When NiGaP in F-43m (on the lattice of NiAlP) is calculated with SOGGA11 (remark: without LO-TO splitting), the highest Γ-point phonon frequency is 231 cm⁻¹.
We ran GGA-PBEsol on RhPtZnIn in Pmmm (remark: without LO-TO splitting) and found that its highest Γ-point phonon frequency is 226 cm⁻¹.
We ran r²SCAN on Co<sub>3</sub>VS<sub>4</sub> in P-43m, #215 (remark: without LO-TO splitting) and found that its highest Γ-point phonon frequency is 472 cm⁻¹.
When Mo2Mn3Al in Cmmm is calculated with PET-OMat-S (machine-learned potential) (remark: without LO-TO splitting), the highest Γ-point phonon frequency is 382 cm⁻¹.
When TiAg<sub>2</sub>BaF<sub>8</sub> in P2/m, #10 (at 4 GPa) is calculated with GGA-PBEsol (remark: without LO-TO splitting), the highest Γ-point phonon frequency is 586 cm⁻¹.
We ran GGA-PBEsol on Ni<sub>2</sub>Co in I4/mmm, #139 (+1% biaxial strain in the (001) plane) (remark: without LO-TO splitting) and found that its highest Γ-point phonon frequency is 287 cm⁻¹.
We ran HSE12s on ZnPtHfMg in F-43m, #216 (+1.5% biaxial strain in the (001) plane, other dimensions held) (remark: without LO-TO splitting) and found that its highest Γ-point phonon frequency is 261 cm⁻¹.
We ran GGA-PBEsol on AuCoSe2 in P63/mmc (remark: without LO-TO splitting) and found that its highest Γ-point phonon frequency is 318 cm⁻¹.
When Rh<sub>3</sub>W in P6<sub>3</sub>/mmc, #194 is calculated with PET-OMat-S (machine-learned potential) (remark: without LO-TO splitting), the highest Γ-point phonon frequency is 265 cm⁻¹.
When InLa<sub>2</sub>BaN in P4/mmm, #123 is calculated with PET-OMat-S (machine-learned potential) (remark: without LO-TO splitting), the highest Γ-point phonon frequency is 249 cm⁻¹.
We ran r²SCAN on Bi<sub>2</sub>DyO<sub>4</sub>Cl in P4/mmm, #123 (remark: without LO-TO splitting) and found that its highest Γ-point phonon frequency is 553 cm⁻¹.
We ran PET-OMat-S (machine-learned potential) on In<sub>5</sub>N<sub>3</sub>P<sub>2</sub> in R3m, #160 (remark: without LO-TO splitting) and found that its highest Γ-point phonon frequency is 512 cm⁻¹.
When CrH2P3O10·2H2O in P2/c is calculated with r²SCAN+U+rVV10 (remark: has imaginary modes; without LO-TO splitting), the highest Γ-point phonon frequency is 3736 cm⁻¹.
When PdPtNb<sub>2</sub> in P4/mmm, #123 is calculated with PET-OMat-S (machine-learned potential) (remark: without LO-TO splitting), the highest Γ-point phonon frequency is 233 cm⁻¹.
When a nanosheet of MoWS<sub>3</sub>Se is calculated with GFN1-xTB (tight binding) (remark: without LO-TO splitting), the highest Γ-point phonon frequency is 419 cm⁻¹.
We ran HSE on LaLuTa2O8 in C2 (remark: without LO-TO splitting) and found that its highest Γ-point phonon frequency is 825 cm⁻¹.